Simulation summary

Ba6Pd2Ag [P-31m]; r²SCAN; cell volume V 424.3 Å³; number of formula units Z 1; volume per atom 47.14 Å³